Calculations on Sc4MgHfOs4 (P4/m) (gap: HSE06, wavelength: 365, period: 100, width: 30, height: 150) with PBEsol, with independent particles yield a film's refractive index n at 365 nm of 3.34 and a film's extinction coefficient k at 365 nm of 3.02.